First-principles data

Calculations on tetragonal Mn3CoCu2Al6 (space group P4/mmm) with PBEsol (remark: another spin order may be lower) yield a total spin moment per formula unit of 6.12 μB.